DFT results

perovskite KCuF3 in I4/mcm; HSE06; calculated band gap: 4.37 eV